Simulation summary

HSE06 run on Hf2InN (R-3m) finished: volume of the unit cell (hexagonal axes, 12 atoms) = 201.4 Å³
r2SCAN run on C1 Ga1 Y3 (Pm3̄m, cubic) finished: volume of the unit cell = 114.5 Å³, number of formula units Z = 1
PBEsol run on Ba5 Mg1 (C2/m, monoclinic) finished: volume of the unit cell = 617.4 Å³, number of atoms in the cell = 12
HSE06 run on gadolinium tungstate (Gd₂W₃O₁₂) (Ia3̄d, cubic) finished: volume of the unit cell = 2746 Å³, number of formula units Z = 8, volume per atom = 20.19 Å³
LDA run on FeSe (F-43m) (remark: not the ground state) finished: volume of the unit cell = 137.4 Å³, number of atoms in the cell = 8
PBE run on Co4 Cr1 Ti1 (F4̄3m, cubic) finished: volume of the unit cell = 291.8 Å³, number of formula units Z = 4, volume per atom = 12.16 Å³
r2SCAN+rVV10 run on Bi1 K1 P2 S6 (Pc, monoclinic) finished: volume of the unit cell = 469.0 Å³, number of atoms in the cell = 20
r2SCAN run on alpha-zinc metaphosphate (C2/c, monoclinic) finished: volume of the unit cell = 409.3 Å³, number of formula units Z = 4
PBEsol run on Br4 Ni1 Tl2 (P4/mmm, tetragonal) finished: volume of the unit cell = 226.1 Å³, number of formula units Z = 1
r2SCAN+rVV10 run on F2 Nb1 S2 (P1̄, triclinic) finished: volume of the unit cell (10 atoms) = 165.6 Å³, volume per atom = 16.56 Å³
PBEsol run on GaAl4P4As (R3m) finished: volume of the unit cell (hexagonal axes, 30 atoms) = 626.1 Å³
r2SCAN+D4 run on B27-titanium monoboride finished: volume of the unit cell (8 atoms) = 84.00 Å³
PBE run on In2SeS (R-3m) finished: volume of the unit cell (hexagonal axes) = 294.1 Å³, number of formula units Z = 3, volume per atom = 24.51 Å³
r2SCAN run on As1 B2 Ga2 Sb3 (R3m, rhombohedral) finished: volume of the unit cell (hexagonal axes, Z = 3) = 524.3 Å³
PBEsol run on K2 Na1 P1 (Fm3̄m, cubic) finished: volume of the unit cell (16 atoms) = 464.0 Å³
PBE run on sodium antimonate (NaSbO₃) (P4/mbm, tetragonal) finished: volume of the unit cell = 119.2 Å³, number of formula units Z = 2